DFT results

Q: What does MACE-MPA-0 (machine-learned potential) give for Ba2ZrNbO6 (P4/mmm)?
A: The volume of the unit cell is 148.7 Å³ and the number of formula units Z is 1.